| Crystal | Symmetry | Theory | ΔEf [eV/atom] |
|---|---|---|---|
| hexagonal YZn₅ | P6/mmm | r²SCAN | -0.3 |
| cubic LuPd₃Se₄ | Pm3̄n | r²SCAN | -0.8 |
| Al3PtAu2 | P4/mmm | LDA | -0.5 |
| hexagonal Ti₃Cu₄Sn₂ | P6̄2m | HSE06 | -0.1 |